Computed values

According to r2SCAN meta-GGA, orthorhombic ZrGe2 [Cmcm] has an elastic compliance S11 at 0 K of 5.92 1/TPa, an elastic compliance S22 at 0 K of 7.00 1/TPa, an elastic compliance S33 at 0 K of 5.12 1/TPa, an elastic compliance S12 at 0 K of -1.78 1/TPa, an elastic compliance S13 at 0 K of -1.47 1/TPa and an elastic compliance S23 at 0 K of -1.37 1/TPa.
At the r2SCAN meta-GGA level, tetragonal Cu2YGe2 [I4/mmm] shows a combined compliance S11 + S12 (0 K) of 5.49 1/TPa, an elastic compliance S13 at 0 K of -2.26 1/TPa and an elastic compliance S33 at 0 K of 7.28 1/TPa.